{"formula": "AlMgSr", "sg": "P4/nmm, No. 129", "xc": "DFT (LDA)", "unit-cell volume [Å³]": 166.5, "number of atoms in the cell": 6}
{"formula": "Cu2ZnSnS4", "sg": "I-4", "xc": "DFT-PBE", "unit-cell volume [Å³]": 330.9, "number of atoms in the cell": 16, "volume per atom [Å³]": 20.68}
{"formula": "Mo4RhB4", "sg": "C2/m", "xc": "DFT (r2SCAN)", "unit-cell volume [Å³]": 193.9, "number of atoms in the cell": 18}
{"formula": "GaInPAs", "sg": "Pm, No. 6", "xc": "SevenNet-l3i5 (machine-learned potential)", "unit-cell volume [Å³]": 200.3, "number of formula units Z": 2, "volume per atom [Å³]": 25.04}
{"formula": "NbAl3O7", "sg": "Cmcm, No. 63", "xc": "SevenNet-l3i5 (machine-learned potential)", "unit-cell volume [Å³]": 564.5, "number of atoms in the cell": 44}
{"formula": "rubidium metaborate", "sg": "R-3c, No. 167", "xc": "PET-OMat (a learned potential that was trained on PBE), at its own relaxed structure and not DFT's", "unit-cell volume (hexagonal axes, Z = 18) [Å³]": 1230}
{"formula": "CuCo3Ti8", "sg": "C222, No. 21", "xc": "EAM (force field)", "remark": "doubtful: it relaxed to a cell whose proportions differ from the given one's by over 8%", "unit-cell volume [Å³]": 374.1, "number of formula units Z": 2}
{"formula": "CuGeO3", "sg": "R3c", "xc": "MACE-MPA-0 (machine-learned potential)", "unit-cell volume (hexagonal axes, 30 atoms) [Å³]": 298.6}
{"formula": "PbCu2Tm2", "sg": "Cmmm, No. 65", "xc": "DFT (r2SCAN)", "unit-cell volume (Z = 2) [Å³]": 208.3}
{"formula": "Hf2PbSrO6", "sg": "Imm2, No. 44", "xc": "hybrid DFT (HSE06)", "unit-cell volume (20 atoms) [Å³]": 273.2}
{"formula": "titanium monosulfide", "sg": "P63/mmc, No. 194", "xc": "DFT (r2SCAN)", "unit-cell volume [Å³]": 59.31, "number of formula units Z": 2}
{"formula": "Mg7Y2S10", "sg": "Cm, No. 8", "xc": "hybrid DFT (HSE06)", "unit-cell volume [Å³]": 752.4, "number of atoms in the cell": 38}